crystal  symmetry  method  result
cubic Fr<sub>2</sub>ScTlBr<sub>6</sub>  Fm-3m  HSE06  calculated largest E<sub>g</sub> near the Fermi energy 4.246 eV; calculated HOMO-LUMO gap 4.246 eV
tetragonal Zr<sub>2</sub>Ni<sub>9</sub>Sn  P4/mmm  r2SCAN  ε<sub>2</sub> at 3 eV excluding the intraband (Drude) term 20; ε<sub>2</sub> at 5 eV excluding the intraband (Drude) term 7.1